Simulation summary

1. SrMgCoF6 (P-31c), (10-10) surface, ending in half a plane of Sr2F4 over MgCo, from the bulk band edges: HSE06 surface electron affinity 1.51 eV
2. GeSnTe2 (P4/mmm), +4.5% shear strain between [001] and [110]: r²SCAN mean distance to the nearest neighbour 3.091 Å, shortest distance from Te to its first shell of neighbours 3.091 Å, longest distance from Te to its first shell of neighbours 3.092 Å
3. RbThBS₄ (P2₁/m): r²SCAN formation energy -1.56 eV/atom
4. AgBiMoO₅ (C2/c): r²SCAN electrons per atom (filled shells, Mo 4d) 3.5, band centre from the valence band top (filled shells, Mo 4d) -6.54 eV, electrons per atom (filled shells, O 2p) 4.8, band centre from the valence band top (filled shells, O 2p) -4.61 eV